CuO in Pm-3m by r2SCAN+U => magnetic moment per atom 0.00 μB per atom
Pd14AuIn in Amm2 by r2SCAN => mean net atomic charge of Pd from Bader analysis -0.05 e, mean net atomic charge of Au from Bader analysis -0.27 e, mean net atomic charge of In from Bader analysis 0.92 e